DFT results

intermetallic Ag2LaRh (Cmcm) by GGA-PBEsol => unit cell volume 327.3 Å³, number of formula units Z 4, volume per atom 20.46 Å³
Sc4AlN5 (C2/m) by LDA => volume of the unit cell 208.2 Å³, number of formula units Z 2